Simulation summary

## 2H-SiC (space group P63mc), P on Si's site
a hydrogen-like model (on r2SCAN's band mass) results
remark: a hydrogen-like estimate
donor level below the CBM (HSE06): 0.05 eV
min(E$_T$ − E$_V$, E$_C$ − E$_T$) for the deepest defect level in HSE06: 0.05 eV

## HfSi5N8 (space group C2/m), Ta on Hf's site
the study of a defect in HSE06 (with r2SCAN's lattice and size correction) results
donor level below the CBM (HSE06): 1.15 eV
HSE06 defect acceptor level above the VBM: 3.04 eV
min(E$_T$ − E$_V$, E$_C$ − E$_T$) for the deepest defect level in HSE06: 1.15 eV

## strontium metasilicate (space group Pm$\bar{3}$m, cubic), N incorporated on the O sublattice (N$_{O}$)
the study of a defect in HSE06 (with r2SCAN's lattice and size correction) results
donor level below the CBM (HSE06): 3.59 eV
HSE06 defect acceptor level above the VBM: 1.97 eV
min(E$_T$ − E$_V$, E$_C$ − E$_T$) for the deepest defect level in HSE06: 1.97 eV

## Bi$_3$AsTe$_3$ (space group P2$_1$/m, monoclinic), I incorporated on the Te sublattice (I$_{Te}$)
a hydrogen-like model (on r2SCAN+rVV10's band mass) results
remark: a hydrogen-like estimate
donor level below the CBM (HSE06): 0.00 eV
min(E$_T$ − E$_V$, E$_C$ − E$_T$) for the deepest defect level in HSE06: 0.00 eV

## calcium cadmium oxide (Ca$_3$CdO$_4$) (space group P4/nmm, tetragonal), vacancy on the O sublattice (V$_{O}$)
the study of a defect in HSE06 (on r2SCAN+rVV10's structures) results
remark: with the atoms held
donor level below the CBM (HSE06): 0.32 eV
depth of the deepest anion vacancy level from the nearest band edge (HSE06): 0.50 eV

## magnesium cadmium telluride (MgCd$_3$Te$_4$) (space group P$\bar{4}$3m, cubic), H interstitial (H$_{i}$)
the study of a defect in HSE06 (with r2SCAN+rVV10's lattice and size correction) results
donor level below the CBM (HSE06): 0.70 eV
HSE06 defect acceptor level above the VBM: 1.30 eV
min(E$_T$ − E$_V$, E$_C$ − E$_T$) for the deepest defect level in HSE06: 0.70 eV
E$_f$(H_i⁺, E$_F$ = E$_{VBM}$) from HSE06 referenced to H$_2$(g): 0.99 eV